Computed values

formula & symmetry & theory & result \\
\hline
Na2Ca2N & R-3m & r2SCAN+rVV10 & lowest principal plasma energy 1.22 eV; median-to-maximum ratio of the plasma frequencies along the three principal axes 1; solar absorptivity of a planar surface 35 %; luminous transmittance in daylight (10 nm film) 70 %; localized surface plasmon resonance quality factor −ε_1/ε_2 at 1064 nm 0.47; R at 1064 nm 85 % \\
Sr2La3C10 & I4/mmm & r2SCAN & lowest principal plasma energy 2.11 eV; median-to-maximum ratio of the plasma frequencies along the three principal axes 1; solar absorptivity of a planar surface 43 %; luminous transmittance in daylight (10 nm film) 91 %; localized surface plasmon resonance quality factor −ε_1/ε_2 at 633 nm 1.36; R at 633 nm 56 % \\
BaBi2CsO6 & Fm-3m, No. 225 & r2SCAN+rVV10 & lowest principal plasma energy 3.86 eV; median-to-maximum ratio of the plasma frequencies along the three principal axes 1; solar absorptivity of a planar surface 62 %; luminous transmittance in daylight (200 nm film) 13 %; localized surface plasmon resonance quality factor −ε_1/ε_2 at 555 nm 0.00; R at 555 nm 9 % \\
N4Sr2TiW & P4mm, No. 99 & r2SCAN & lowest principal plasma energy 1.58 eV; median-to-maximum ratio of the plasma frequencies along the three principal axes 1; solar absorptivity of a planar surface 57 %; luminous transmittance in daylight (10 nm film) 78 %; localized surface plasmon resonance quality factor −ε_1/ε_2 at 633 nm 0.00; R at 633 nm 35 % \\
Pd5Te2 & C2/m, No. 12 & r2SCAN & lowest principal plasma energy 3.09 eV; median-to-maximum ratio of the plasma frequencies along the three principal axes 0.94; mean interband contribution to Im ε between 800 and 2500 nm 37.7 \\